Computed values

| crystal | symmetry | method | electron effective mass [m_e] |
|---|---|---|---|
| La3NiFeS7 | P63 | r2SCAN meta-GGA | 13.00 |